Simulation summary

r²SCAN+rVV10 gives ZnMn3Te4 (space group P-3m1) a net magnetic moment of 0.00 μB/formula unit.
DFT-PBEsol predicts that Ca3VCAs2 (space group P-6m2) (remark: another spin order may be lower) has a net magnetic moment of 2.26 μB/formula unit.
DFT-PBE gives ThCr2Si2-type LaNi2As2 a net magnetic moment of 0.00 μB/formula unit.
TM predicts that V2ZrPd4Ge2Si2 (space group Immm) (remark: another spin order may be lower) has a net magnetic moment of 2.84 μB/formula unit.
r²SCAN+rVV10 predicts that Cs2P2S6 (space group Immm) has a net magnetic moment of 0.00 μB/formula unit.
r²SCANh gives KBaCeTaO6 (space group F-43m) a net magnetic moment of 0.00 μB/formula unit.
r²SCAN+U predicts that Na2Cu(SO4)2·2H2O (space group P21/c) has a net magnetic moment of 1.00 μB/formula unit.
DFT-r2SCAN gives Zr6TaNb2C2N7 (space group R-3m) a net magnetic moment of 0.00 μB/formula unit.
DFT-HSE06 predicts that InAlSeS2 (space group P61) has a net magnetic moment of 0.00 μB/formula unit.
r²SCAN+rVV10 predicts that Na3Bi2SbSe6 (space group C2/m) has a net magnetic moment of 0.00 μB/formula unit.
vdW-DF-cx gives RhPt2Zn (space group R-3m) (remark: another spin order may be lower) a net magnetic moment of 0.54 μB/formula unit.
PBEsol+SOC predicts that MnCo (space group Pm-3m) has a net magnetic moment of 3.99 μB/formula unit.
DFT-r2SCAN gives Ti2V3C5 (space group C2/m) a net magnetic moment of 0.00 μB/formula unit.
DFT-PBE predicts that Heusler MnPd2Sb (space group Fm-3m) has a net magnetic moment of 4.32 μB/formula unit.
DFT-r2SCAN predicts that Co5Pd (space group P-3m1) has a net magnetic moment of 9.68 μB/formula unit.
DFT-r2SCAN predicts that Sr2CaSn2 (space group P4/mbm) has a net magnetic moment of 0.57 μB/formula unit.
DFT-r2SCAN gives LiAlO2 (space group I-42d) a net magnetic moment of 0.00 μB/formula unit.
DFT-r2SCAN gives CsSbO3 (space group R-3) a net magnetic moment of 0.00 μB/formula unit.
DFT-PBEsol gives ScNi2 (space group Fd-3m) a net magnetic moment of 0.00 μB/formula unit.
DFT-r2SCAN gives NaBa2Au3 (space group Cmmm) a net magnetic moment of 0.00 μB/formula unit.
r²SCAN+rVV10 gives (ClO2)OsF6 (space group Pmmn) a net magnetic moment of 0.00 μB/formula unit.
r²SCAN+rVV10 gives TlZnOF3 (space group Pmn21) a net magnetic moment of 0.00 μB/formula unit.
DFT-r2SCAN gives Ti2TaNbNi2Al10 (space group I4/mmm) (remark: another spin order may be lower) a net magnetic moment of 2.7 μB/formula unit.
r²SCAN+rVV10 predicts that TlScS2 (space group P-3m1) has a net magnetic moment of 0.00 μB/formula unit.